DFT results

Formula & Case & Method & Remark & Energy barrier for migration in three dimensions [eV] \\
\hline
zinc-blende indium phosphide & vacancy-assisted diffusion of substitutional Ga on In sites, q=-3 & RPA+ on r²SCAN's orbitals & this method missed its lab check & 2.22 \\